Computed values

Formula & Space group & Theory & Result \\
\hline
BaLuCuS3 & Cmcm & WC & onset of strong absorption (10 per μm) 2.925 eV; reflectance at 589 nm 25.83 %; refractive index at 589 nm 3.062; extinction coefficient at 589 nm 0.106; refractive index at 193 nm 2.316; extinction coefficient at 193 nm 1.733 \\
La2ScSi2 & P4/mbm & DFT (r2SCAN) & interband ε2 (3 eV) 14; interband ε2 (5 eV) 8.9 \\